Calculated properties

orthorhombic GeAsSe [No. 52], ε_biax = -3% in the (001) plane by r2SCAN+D3(BJ) → distance from selenium to the furthest atom in its first coordination sphere 2.363 Å, strain perpendicular to the (001) plane 2.584 %